GeSi2S6 (C2/c, monoclinic) was studied in DD-r2SCANH with spin-orbit coupling, where its bandgap difference (lowest direct − fundamental, DD-r2SCANH) equals 0.00 eV. silver tetracyanoborate (P-43m, cubic) was studied in DD-r2SCANH with spin-orbit coupling, where its bandgap difference (lowest direct − fundamental, DD-r2SCANH) equals 0.09 eV. ordered CdSe0.2S0.8 (I-4m2, tetragonal) was studied in DD-r2SCANH with spin-orbit coupling, where its bandgap difference (lowest direct − fundamental, DD-r2SCANH) equals 0.00 eV. Within DD-r2SCANH with spin-orbit coupling, γ-zinc phosphate (P2_1/c, monoclinic) is found to have a bandgap difference (lowest direct − fundamental, DD-r2SCANH) of 0.15 eV.